Calculated properties

monoclinic GaH2P3O10·2H2O (P2/c), mobile electrons
functional: HSE06 with spin–orbit coupling
Seebeck coefficient at 300 K (doping 1e+18 per cm³): -407 μV/K
Seebeck coefficient at 300 K (doping 1e+19 per cm³): -216 μV/K
Seebeck coefficient at 300 K (doping 1e+20 per cm³): -69 μV/K

TiTa5Mo6 (Immm)
functional: DFT-r2SCAN
wavelength (dip in reflectance): 500 nm
reflectance (dip in reflectance): 48 %

rhombohedral Nb2Ta2C3S2 (R-3m)
functional: r2SCAN+D4
magnetic moment: 0.00 μB/atom

tetragonal ordered HgS0.25Se0.5Te0.25 (P-4m2)
functional: DFT-PBEsol
elastic constant C44: 20.72 GPa
Poisson's ratio (Hill average): 0.372
longitudinal speed of sound in a polycrystal: 2.964 km/s
transverse speed of sound in a polycrystal: 1.338 km/s
elastic Debye temperature: 145.5 K

monoclinic ZnNa2PH(100) surface (P21/m), d_slab = 12.0 Å
functional: vdW-DF3-opt1
surface electron affinity: 1.59 eV

orthorhombic Sc2SeS2 (Immm)
functional: DFT-HSE06
formation energy: -2.06 eV/atom

monoclinic BiZnRb2H (P21/m)
functional: r2SCAN with spin–orbit coupling
valence spin splitting: 0.00 meV
valence spin splitting coefficient α: 0.00 eV Å
conduction spin splitting: 0.00 meV
conduction spin splitting coefficient α: 0.00 eV Å

LaZn2Ga4 (P-4m2)
functional: DFT-PBEsol
magnetic moment: 0.00 μB/atom

tetragonal FeCa2O3Cl (P4/nmm)
functional: SCAN
magnetic moment: 0.68 μB/atom

P-4m2 AlGaAs2 (100) [zincblende (110)]/R-3m BaGeF6 (11-20) stack
functional: r2SCAN+rVV10
work of separation: 0.23 J/m²
shortest distance across: 1.90 Å
interface dipole: 0.95 eV

tetragonal Ga3Cu4Ca2Si (P-4m2)
functional: DFT-r2SCAN
bulk modulus: 83 GPa

GaGeCO6 (Cmce)
functional: r2SCAN+rVV10
volume: 11.9 Å³/atom